DFT results

1. BaSrCa3 (space group Cmcm): r2SCAN calculated band gap 0.00 eV
2. SrAg2S2 (space group P-3m1): HSE06 calculated band gap 1.79 eV
3. In$_{2}$AlGaS$_{4}$ (indium aluminum gallium sulfide) (space group P1), in the In$_{2}$AlGaSe$_{4}$ lattice: r2SCAN (remark: doubtful: this method may have relaxed the cell to another structure than the given one) calculated band gap 1.65 eV
4. CsNbCl6 (space group R-3), at 8 GPa: LDA (VWN) calculated band gap 1.92 eV
5. TiAuF$_{6}$ (titanium gold fluoride) (space group Fm-3m): LDA calculated band gap 0.00 eV
6. RbMg$_{4}$As$_{3}$ (rubidium magnesium arsenide) (space group P4/mmm): LMBJ calculated band gap 1.83 eV
7. SrC$_{2}$-II: HSE06 calculated band gap 3.48 eV
8. Sr$_{2}$MgFeO$_{6}$ (strontium magnesium iron oxide) (space group Fm-3m): HSE06 calculated band gap 0.00 eV
9. MgY$_{4}$Te$_{5}$ (magnesium yttrium telluride) (space group I4/m), (001) slab, 9.1 Å thin film: r2SCAN calculated band gap 0.00 eV
10. K$_{2}$AgAsI$_{6}$ (space group R3): r2SCAN+rVV10 calculated band gap 2.07 eV
11. PbMgCd₂TeSSe₂ (space group P1): DD-r2SCANH+SOC calculated band gap 2.33 eV
12. Ni-Pd-Ga compound NiPdGa (space group Cm): r2SCAN calculated band gap 0.00 eV
13. LaBN$_{2}$ (space group R-3c): HSE06 calculated band gap 3.08 eV
14. Ga$_{5}$P$_{2}$As$_{2}$Sb (space group Imm2), in the Al$_{5}$P$_{2}$As$_{2}$Sb lattice: HSE06 calculated band gap 1.26 eV
15. C$_{13}$H$_{11}$F$_{6}$N$_{4}$P (space group P2$_{1}$/m): HSE06 calculated band gap 4.35 eV
16. SnTaS$_{3}$Se (space group P3m1): r2SCAN calculated band gap 0.00 eV